{"formula": "Ba2LaTaO6", "sg": "R-3", "case": "-1.5% biaxial strain in the (11-20) plane", "xc": "HSE", "remark": "doubtful: two programs disagree under PBEsol", "CBM effective mass [mₑ]": 0.74}
{"formula": "CsSnGaF6", "sg": "P1, No. 1", "case": "-1.2% axial strain in the [001] direction", "xc": "DFT-LDA", "volume per atom [Å³ per atom]": 16.7}
{"formula": "MgHf4SnC2", "sg": "P-6m2, No. 187", "xc": "r²SCAN", "interband part of Im ε(ω) at a photon energy of 3 eV": 10, "interband part of Im ε(ω) at a photon energy of 5 eV": 8.6}
{"formula": "praseodymium niobate", "sg": "C2/c, No. 15", "case": "temp. 300 K", "xc": "r²SCAN", "lattice thermal conductivity along the a axis [W m⁻¹ K⁻¹]": 3.7, "lattice thermal conductivity κl in the b direction [W m⁻¹ K⁻¹]": 3.0, "κL along c [W m⁻¹ K⁻¹]": 4.2}
{"formula": "Cs2KIrO6", "sg": "Fm-3m, No. 225", "xc": "r²SCAN", "rms vibrational amplitude of cesium along a single axis at T = 298 K [Å]": 0.131, "rms vibrational amplitude of potassium along a single axis at T = 298 K [Å]": 0.110, "rms vibrational amplitude of iridium along a single axis at T = 298 K [Å]": 0.087, "rms vibrational amplitude of oxygen along a single axis at T = 298 K [Å]": 0.134}
{"formula": "RhCu2Zn3", "sg": "Cmmm, No. 65", "xc": "r²SCAN", "EFG tensor eigenvalue Vzz for Rh [×10²¹ V/m²]": 4.54, "η of the EFG at Rh": 0.08}
{"formula": "full-Heusler ScPd2Pb", "xc": "r²SCAN", "shear modulus G [GPa]": 29, "Young's modulus (Y) [GPa]": 79}
{"formula": "CsKSe", "sg": "Pnma, No. 62", "xc": "r²SCAN", "shear modulus G [GPa]": 8, "Young's modulus (Y) [GPa]": 21}